Computed values

We ran AM05 on orthorhombic Rb₂Ag₂TiSe₄ (space group C222) and found that its volume of the conventional unit cell is 528.3 Å³, its number of formula units Z is 2 and its volume per atom is 29.35 Å³.
When sphalerite-type CdTe is calculated with PET-OMAD-S+D3(BJ) (machine-learned potential), the volume of the conventional unit cell is 263.7 Å³ and the number of formula units Z is 4.
When hcp Ti is calculated with DFT-PBE, the volume of the conventional unit cell is 34.69 Å³, the number of atoms in the cell is 2 and the volume per atom is 17.34 Å³.
We ran PBE+U on trigonal TbSeVO₆ (space group P3̄1c) and found that its volume of the conventional unit cell (Z = 2) is 223.9 Å³.
We ran vdW-DF3-opt1 on trigonal Ba₃Mg₂Cu₂As₄ (space group P3̄m1) and found that its volume of the conventional unit cell is 279.1 Å³ and its number of formula units Z is 1.
When cubic Ni₆In₂C (space group Fm3̄m) is calculated with r²SCAN+rVV10, the volume of the conventional unit cell is 420.6 Å³ and the number of atoms in the cell is 36.
When rhombohedral ordered In₀.₅GaAl₀.₅S₃ (space group R3) is calculated with revPBE+D3(BJ), the volume of the conventional unit cell (hexagonal axes, 30 atoms) is 554.7 Å³.
When hexagonal YNi₆Ga₄ (space group P6̄m2) is calculated with DFT-r2SCAN, the volume of the conventional unit cell is 148.9 Å³ and the number of atoms in the cell is 11.
We ran DFT-r2SCAN on CaMgSi2 (space group Pnma) and found that its volume of the conventional unit cell (Z = 8) is 677.4 Å³.
We ran rev-vdW-DF2 on monoclinic GdCd₄O(BO₃)₃ (space group Cm) and found that its volume of the conventional unit cell is 436.7 Å³ and its number of formula units Z is 2.
When rhombohedral ordered Ta₁.₅Nb₁.₅C₂P (space group R32) is calculated with DFT-PBE, the volume of the conventional unit cell (hexagonal axes, 36 atoms) is 551.6 Å³.
We ran DFT-r2SCAN on orthorhombic MnCo₃Ni₄Ge₄ (space group Pnnm) and found that its volume of the conventional unit cell (48 atoms) is 566.4 Å³.
When orthorhombic Ti₄CoCu₃ (space group Pmm2) is calculated with DFT-PBEsol, the volume of the conventional unit cell (Z = 1) is 108.5 Å³.
When Ca2SnSiP4 (space group I-4) is calculated with PET-OMAD-S (machine-learned potential), the volume of the conventional unit cell is 373.1 Å³ and the number of atoms in the cell is 16.
When orthorhombic BaCaGa₈ (space group Cmmm) is calculated with MACE-MPA-0 (machine-learned potential), the volume of the conventional unit cell is 443.8 Å³ and the number of formula units Z is 2.
We ran DFT-PBE on tetragonal Sr₂HfSnO₆ (space group P4/mmm) and found that its volume of the conventional unit cell (10 atoms) is 140.4 Å³.
We ran DFT-r2SCAN on rhombohedral La₂Th₂Pu (space group R3̄m) and found that its volume of the conventional unit cell (hexagonal axes, 15 atoms) is 501.6 Å³ and its volume per atom is 33.44 Å³.
When tetragonal Ta₂Ru (space group I4/mmm) is calculated with DFT-r2SCAN, the volume of the conventional unit cell is 98.88 Å³ and the number of formula units Z is 2.
When tetragonal InLiO (space group P4/mmm) is calculated with DFT (LDA), the volume of the conventional unit cell (3 atoms) is 38.02 Å³.
When rhombohedral V₂O₃ is calculated with DFT-r2SCAN, the volume of the conventional unit cell (hexagonal axes, Z = 6) is 297.6 Å³ and the volume per atom is 9.920 Å³.
When trigonal CsRbLiRhBr₆ (space group P3m1) is calculated with WC, the volume of the conventional unit cell is 303.6 Å³ and the number of atoms in the cell is 10.
When tetragonal Co₂Ni₇Si₃ (space group P4/mmm) is calculated with DFT-r2SCAN, the volume of the conventional unit cell (Z = 1) is 125.5 Å³.
We ran DFT-r2SCAN on tetragonal Mn₂Fe₅Al (space group I4/mmm) and found that its volume of the conventional unit cell is 199.0 Å³, its number of atoms in the cell is 16 and its volume per atom is 12.44 Å³.
We ran r²SCAN+D3(BJ) on monoclinic Zr₂Se₃Te (space group Cm) and found that its volume of the conventional unit cell is 651.0 Å³ and its number of formula units Z is 4.